Formula; Symmetry; System; Method; Result
vacancy-ordered double perovskite Rb2TiCl6; -; -; PBEsol; "lowest optical phonon at the zone centre (negative if imaginary) 37.51 cm⁻¹; mean electronic relative permittivity 3.417; long-wavelength refractive index (mean over directions) 1.849; birefringence (extraordinary less ordinary index) 0.000"
Mo2Si3C5; R3m; +2% biaxial strain in the (0001) plane, other dimensions held; PET-OMat-S (machine-learned potential); lowest optical phonon at the zone centre (negative if imaginary) 56.01 cm⁻¹